Simulation summary

Sc3As2S (#71) / r²SCAN / average volume per atom 19.6 Å^3/atom
AuSn(0001)/CaHCl(001) junction / r2SCAN+rVV10 (remark: this method failed a lab check: work of separation) / ideal work of separation 0.27 J/m²
Y6Se2S3 (R-3m) / r²SCAN / unscreened plasma frequency 3.50 eV / vF,rms 4.68 ×10⁵ m/s / ρ0λ product 20.5 ×10⁻¹⁶ Ω m² / minimum unscreened plasma frequency 2.81 eV / maximum plasma frequency 3.80 eV / electrical resistivity times electron mean free path (ρ·λ) for transport along the best axis 18.1 ×10⁻¹⁶ Ω m²
CaCoTeO6 (#5) / r2SCAN+U / distance to the convex hull 7 meV atom⁻¹ / crystallographic density Dx 4.87 g/cm3 / formation energy with SOC -1.699 eV/atom
Ta2Ru3In (#123) / r²SCAN / lattice parameter along the a axis 3.180 Å / c lattice constant 9.474 Å / crystallographic density Dx 13.51 g/cm3 / average nearest-neighbor distance 2.712 Å
Y6PdBi2 (#189) / r2SCAN+rVV10 / Bader partial charge averaged over Y sites 1.24 e / Bader partial charge averaged over Pd sites -3.15 e / Bader partial charge averaged over Bi sites -2.15 e
HfN(100)/hexagonal La(0001) junction / r2SCAN+rVV10 / ideal work of separation 2.03 J/m² / d_min (film–substrate) 2.75 Å / junction contact potential -1.16 eV
WRh5Pt6 (#71) / r²SCAN / average volume per atom 14.6 Å^3/atom
Ba5As2 (#15), (001) facet, 12.9 Å slab / MS1 / calculated band-gap energy 0.00 eV
LaIr3Ge2 (P6/mmm) / r²SCAN / unscreened Drude plasma energy 5.09 eV / lowest principal unscreened plasma frequency 2.94 eV / lowest plasmon energy 15.03 eV / localized surface plasmon resonance quality factor −ε1/ε2 at 633 nm 0.11 / opaque-surface solar absorptance α_sol 40 % / light transmittance τv of a 10 nm layer 26 %
ordered BeSnAs0.5P1.5 (#5), (11-1) facet, top layer P, then Be, from the bulk band edges / r²SCAN / surface EA 4.14 eV
LaCuSi (#194) / r²SCAN / lowest antisite pair formation energy 0.79 eV
C16H12N2O2 (#14) / r2SCAN with spin–orbit coupling / valence-band spin splitting Δv 0.00 meV / linear-in-k valence-band spin-splitting parameter 0.00 eV Å / energy separation of the spin-split conduction bands 0.00 meV / CB spin-splitting coefficient α 0.00 eV Å
ZnInAsTe (R3m), (01-18) surface, ending in ZnTe over InAs, from the bulk band edges / HSE06 / surface EA 4.57 eV
Pd9AlIn2 (Immm), +2.4% biaxial strain in the (001) plane, other dimensions held / HSE06 / calculated band-gap energy 0.00 eV
Ti4Mn3Co (#123) / r2SCAN with spin–orbit coupling / orbital moment per Co atom (M ∥ c) 0.031 Bohr magnetons / orbital moment μL of Co for spins parallel to the a axis 0.029 Bohr magnetons